Calculated properties

| Compound | Space group | Theory | Remark | Result |
|---|---|---|---|---|
| CsRbIn2Br6 | Cm | PET-OMat-S+D3(BJ) (machine-learned potential) | - | cell volume V 834.4 Å³; number of formula units Z 2; volume per atom 41.72 Å³ |
| TaNbS8 | P422 | MACE-MPA-0 (machine-learned potential) | - | cell volume V 191.6 Å³; number of formula units Z 1 |
| Ti4VN4 | I4/m | DFT (PBEsol) | - | cell volume V 179.7 Å³; number of formula units Z 2; volume per atom 9.983 Å³ |
| Bi2HfN2S2 | I4/mmm | MACE-MPA-0 (machine-learned potential) | - | cell volume V 262.1 Å³; number of formula units Z 2 |
| CaNi2Ge2 | I4/mmm | PET-MAD-S 1.6 (machine-learned potential) | - | cell volume V (10 atoms) 163.6 Å³ |
| K4TlInCl6 | C2/m | DFT (PBEsol) | - | cell volume V 737.9 Å³; number of formula units Z 2 |
| ordered Mg0.5Cd1.5CuO3 | P3m1 | WC | - | cell volume V (12 atoms) 160.7 Å³ |
| ReMoB4 | Cm | DFT (PBEsol) | - | cell volume V (Z = 2) 106.7 Å³ |
| NiAu2Zn | P4/mmm | PET-OMat-S (machine-learned potential) | - | cell volume V 60.39 Å³; number of atoms in the cell 4 |
| BaLaAgS3 | Cmcm | DFT (PBEsol) | - | cell volume V 602.5 Å³; number of formula units Z 4 |
| Cs2RbI3 | I4/mmm | PBE+D3(BJ) | - | cell volume V (12 atoms) 656.4 Å³; volume per atom 54.70 Å³ |
| NiGaSe2 | Fdd2 | MACE-MPA-0 (machine-learned potential) | - | cell volume V (32 atoms) 679.3 Å³; volume per atom 21.23 Å³ |
| MoPtPd | Imm2 | DFT (r2SCAN) | - | cell volume V 89.97 Å³; number of formula units Z 2 |
| ZrCu3S4 | P-43m | OFR2 | - | cell volume V (Z = 1) 165.3 Å³; volume per atom 20.67 Å³ |
| cubic perovskite CsCdCl3 | - | r²SCAN+rVV10 | - | cell volume V 142.9 Å³; number of atoms in the cell 5; volume per atom 28.58 Å³ |
| ZnMnSn | P4/nmm | PET-OMat-S (machine-learned potential) | not the ground state | cell volume V (6 atoms) 105.4 Å³ |